Y2MgCu9 (R-3m) was studied in DFT (r2SCAN), where its Y 4d projected DOS at the Fermi level (states/eV per Y atom) equals 1.05 and its Cu 3d projected DOS at the Fermi level (states/eV per Cu atom) equals 0.11.